crystal; space group; method; remark; result
InAgSrF6; P42nm; r2SCAN; signs depend on the cell's orientation; "electronic contribution to the electro-optic coefficient r13 0.54 pm/V; electronic contribution to the electro-optic coefficient r33 -0.06 pm/V; electronic contribution to the electro-optic coefficient r51 0.52 pm/V"
SnZrMg2O6; R3; r2SCAN; signs depend on the cell's orientation; "electronic contribution to the electro-optic coefficient r33 1.26 pm/V; electronic contribution to the electro-optic coefficient r13 -0.20 pm/V; electronic contribution to the electro-optic coefficient r22 -0.46 pm/V; electronic contribution to the electro-optic coefficient r11 0.21 pm/V; electronic contribution to the electro-optic coefficient r41 0.00 pm/V; electronic contribution to the electro-optic coefficient r51 -0.20 pm/V"